Y2ZnIn in Fm-3m was studied in r²SCAN, where its unit cell volume (Z = 4) equals 395.5 Å³.
Tc2WSe4 in P1, no. 1 was studied in r²SCAN, where its unit cell volume equals 301.6 Å³ and its number of formula units Z equals 2.